DFT results

monoclinic Cs$_4$TiO$_4$ (P2$_1$/c) by r²SCAN => net moment 0.00 μB/formula unit
orthorhombic LaZrOS$_2$ (Pnma) by r2SCAN+rVV10 (remark: the magnetic order is undecided) => magnetic moment 0.66 μB/formula unit
CuWO3F2 (P21/m) by r²SCAN (remark: other calculations of this phase find no net moment) => magnetic moment per formula unit 1.00 μB
orthorhombic IrPS (Pca2$_1$) by r2SCAN+rVV10 => total spin moment 0.00 μB per formula unit
Fe2In3 (P-3m1) by PBEsol (remark: another spin order may be lower) => magnetic moment 4.24 μB per formula unit
tetragonal CaY$_2$O$_2$ (I4/mmm) by r2SCAN+rVV10 => magnetic moment 0.00 μB per formula unit
Sn3Sb2Te3 (Amm2) by r²SCAN => net moment per formula unit 0.00 μB
monoclinic Mn$_2$CoSi$_3$ (P2$_1$) by r²SCAN (remark: the magnetic order is undecided) => total spin moment 4.06 μB/formula unit
triclinic C$_{13}$H$_{14}$BrCuN$_3$O$_6$ (P$\bar{1}$) by r2SCAN+rVV10 => magnetic moment 1.00 μB per formula unit
rhombohedral Tl$_2$Y$_2$SnTe$_5$ (R3m) by r²SCAN => net magnetic moment 0.00 μB per formula unit
orthorhombic V$_2$C by r²SCAN => total magnetic moment 0.00 μB/formula unit
Mn2VO6 (P42/mnm) by r2SCAN+U => net magnetic moment 7.00 μB per formula unit
tetragonal Mn$_4$Ni$_5$PdCu$_2$ (I4mm) by PBEsol (remark: another spin order may be lower) => magnetic moment 17.43 μB/formula unit
W4Mn (I4/m) by PBEsol (remark: other calculations of this phase find no net moment) => magnetic moment 1.18 μB per formula unit
orthorhombic RbFeO$_2$ (P2$_1$2$_1$2$_1$) by r²SCAN => magnetic moment 0.00 μB per formula unit
tetragonal La$_3$Bi$_2$Ga$_3$O$_{12}$ (I4$_1$/acd) by r²SCAN => magnetic moment 0.00 μB/formula unit
monoclinic Sn$_4$(C$_2$O$_4$)(PO$_4$)$_2$ (P2$_1$/c) by r²SCAN => magnetic moment 0.00 μB/formula unit
InSCl (R3m) by r2SCAN+rVV10 => magnetic moment per formula unit 0.00 μB
rhombohedral Ag$_2$RuBr$_6$ (R$\bar{3}$) by optPBE-vdW => total spin moment per formula unit 1.97 μB
SnRuSr₂O₆ (No. 127) by PBEsol (remark: another spin order may be lower) => total magnetic moment 1.24 μB/formula unit
rhombohedral NaCaNbSiO$_6$ (R3) by r²SCAN => total magnetic moment 0.00 μB/formula unit
orthorhombic PaMn$_2$P$_2$ (Pnma) by PBE => net magnetic moment 0.00 μB per formula unit
Mg3Tc2H15 (R3) by r²SCAN => magnetic moment per formula unit 0.00 μB
orthorhombic ZnBeF$_4$ (Cmcm) by r²SCAN => magnetic moment per formula unit 0.00 μB
Mn2SiSe4 (I-42m) by HSE06 => magnetic moment per formula unit 0.00 μB
GaAlTe2 (C2/c) by r²SCAN => net moment per formula unit 0.00 μB
tetragonal Mn$_5$B$_2$Si (I4/mcm) by vdW-DF => total spin moment 8.18 μB/formula unit
GdAsO3 (Pnma) by r²SCAN (remark: the magnetic order is undecided) => total magnetic moment 0.00 μB per formula unit
cubic VAl$_4$ (Im$\bar{3}$m) by r2SCAN+SOC (remark: another spin order may be lower) => total magnetic moment 1.00 μB per formula unit
tetragonal Pd$_6$FeCoAg$_4$ (I4/mmm) by HSE12 (remark: not the ground state) => total spin moment per formula unit 7.17 μB
orthorhombic NiPt (Pmma) by r²SCAN => magnetic moment per formula unit 1.4 μB
InTh4Te3 (Im-3m) by r2SCAN+rVV10 => net magnetic moment 0.00 μB per formula unit